DFT results

Compound	Symmetry	Functional	Cell volume (8 atoms) [Å³]
monoclinic Ga4N3P	No. 6	SevenNet-l3i5 (machine-learned potential)	108.0